We ran r2SCAN meta-GGA on Ga2Co3V3 (R3m) and found that its unit cell volume (hexagonal axes) is 294.5 Å³ and its number of atoms in the cell is 24.
We ran DFT (PBEsol) on Cu2NiPd4 (C2/m) and found that its unit cell volume is 183.9 Å³ and its number of formula units Z is 2.
We ran r2SCAN meta-GGA on CuCa3H8 (P4/mmm) and found that its unit cell volume is 123.5 Å³, its number of formula units Z is 1 and its volume per atom is 10.29 Å³.
When ordered CoSe0.5S0.5 (P-6m2) is calculated with PET-OMat-S (machine-learned potential), the unit cell volume (4 atoms) is 54.78 Å³ and the volume per atom is 13.70 Å³.